First-principles data

With r2SCAN+rVV10, we obtain for the point defect Co_Ni in Pb₃NiY₅ in P6₃/mcm, No. 193 (1 in 4) an energy of substitution of 0.76 eV.